DFT results

## BaPd2S4 (P21/m, no. 11), H interstitial (H_i)
HSE06 results
(+/-) defect level above the top of the valence band: 1.33 eV
(+/-) defect level below the bottom of the conduction band: 0.45 eV

## Sr2ScGaO5 (Ima2), Ga on Sc's site
DD-RSH-CAM results
(2+/+) defect level above the top of the valence band: 0.94 eV
(2+/+) defect level below the bottom of the conduction band: 5.06 eV
(+/0) defect level above the top of the valence band: 1.24 eV
(+/0) defect level below the bottom of the conduction band: 4.76 eV

## CaTe2 (Pa-3, no. 205), F replacing Te (F_Te)
DD-RSH-CAM results
(+/-) defect level above the top of the valence band: 0.93 eV
(+/-) defect level below the bottom of the conduction band: 2.04 eV

## Zn2SnSe4 (I-4), Se on Sn's site
HSE06 results
(+/0) defect level above the top of the valence band: 0.36 eV
(+/0) defect level below the bottom of the conduction band: 1.41 eV
(0/-) defect level above the top of the valence band: 1.47 eV
(0/-) defect level below the bottom of the conduction band: 0.30 eV